Computed values

* TlScAlF7 (space group P-1): r2SCAN+rVV10 cell volume 279.4 Å³, number of formula units Z 2
* lanthanum yttrium gallium oxide La3Y2GaO9 (space group P3m1): DFT-HSE06 conventional cell volume (15 atoms) 214.4 Å³, volume per atom 14.29 Å³
* CsCl-type LaHg (space group Pm-3m): PET-OMAD-S (machine-learned potential) volume of the conventional unit cell (Z = 1) 56.49 Å³
* titanium palladium aluminum carbide Ti3PdAl2C (space group Fd-3m): DFT-r2SCAN conventional cell volume (Z = 16) 1569 Å³
* intermetallic LiIn2Sn (space group Fm-3m): rev-vdW-DF2 unit cell volume 402.0 Å³, number of atoms in the cell 16
* MoNbO8TiW (space group Pm): DFT-PBEsol unit-cell volume (12 atoms) 132.2 Å³
* La3Au2 (space group P4/mbm): PET-OMAD-S (machine-learned potential) conventional cell volume 282.7 Å³, number of formula units Z 2
* calcium oxide CaO2 (space group Immm): optB88-vdW volume of the conventional unit cell 77.79 Å³, number of atoms in the cell 6
* intermetallic CoV (space group P63/mmc): CHGNet 0.3.0 (machine-learned potential) cell volume V (12 atoms) 144.2 Å³, volume per atom 12.02 Å³
* SrAgI3Br3 (space group P1): PET-OMAD-S (machine-learned potential) cell volume 318.1 Å³, number of formula units Z 1
* intermetallic Nb3Ir (space group Pm-3n): SCAN unit-cell volume 135.0 Å³, number of atoms in the cell 8
* intermetallic TiMnCo3Sn2 (space group R-3m): DFT-r2SCAN conventional cell volume (hexagonal axes, Z = 6) 633.8 Å³, volume per atom 15.09 Å³
* intermetallic PuNi3 (space group Pm-3m): SevenNet-l3i5 (machine-learned potential) volume of the unit cell 58.16 Å³, number of formula units Z 1
* intermetallic NbAu (space group P21/m): DFT-r2SCAN cell volume (4 atoms) 70.73 Å³, volume per atom 17.68 Å³
* zirconium vanadium arsenide ZrVAs (space group I4/mmm): r2SCAN+D3(BJ)-ATM conventional cell volume 197.6 Å³, number of atoms in the cell 12
* N2SSeSn (space group I-4m2): DFT-PBE unit cell volume 164.2 Å³, number of formula units Z 2
* C20H20S2 (space group P-1): r2SCAN+rVV10 unit-cell volume (42 atoms) 392.7 Å³, volume per atom 9.350 Å³
* beta-CdP2 (space group P43212): r2SCAN+rVV10 cell volume (Z = 8) 552.7 Å³, volume per atom 23.03 Å³
* BiSbTe3 (space group C2/m): DFT (LDA) conventional cell volume 641.4 Å³, number of atoms in the cell 20, volume per atom 32.07 Å³
* zirconium molybdenum carbide ZrMoC (space group I41md): optB88-vdW volume of the conventional unit cell (Z = 4) 178.0 Å³, volume per atom 14.83 Å³
* intermetallic PdAuAg6 (space group P4/mmm): EAM (force field) unit cell volume (Z = 1) 132.7 Å³
* copper mercury gallium selenide CuHg2GaSe4 (space group C2): PET-OMat-S (machine-learned potential) cell volume (16 atoms) 421.7 Å³
* barium strontium platinum antimonide Ba2SrPt3Sb3 (space group R32): DFT-PBE unit cell volume (hexagonal axes) 812.3 Å³, number of atoms in the cell 27
* Ag4CuAuN2Te8 (space group P-4): DFT-r2SCAN conventional cell volume 418.9 Å³, number of atoms in the cell 16
* ZnAgCu (space group P3m1): DFT-HSE06 unit cell volume 44.82 Å³, number of formula units Z 1
* intermetallic Pt5Cu3Zn2 (space group R-3m): DFT-r2SCAN cell volume V (hexagonal axes) 408.9 Å³, number of atoms in the cell 30
* intermetallic V4Pd (space group Fmmm): DFT-r2SCAN volume of the unit cell 271.5 Å³, number of atoms in the cell 20
* SrBi2O4 (space group P21/m): r2SCAN+rVV10 unit cell volume 501.2 Å³, number of formula units Z 4
* aluminum gallium fluoride AlGa3F12 (space group Im-3m): DFT-PBEsol unit cell volume (32 atoms) 430.9 Å³
* intermetallic AlAg (space group Pm-3m): SCAN unit cell volume (2 atoms) 31.98 Å³, volume per atom 15.99 Å³
* intermetallic VFePd4 (space group Cmmm): DFT-PBEsol (remark: doubtful) unit-cell volume (Z = 2) 165.1 Å³
* Fr3IO (space group Pm-3m): DFT-r2SCAN unit-cell volume 217.5 Å³, number of formula units Z 1, volume per atom 43.51 Å³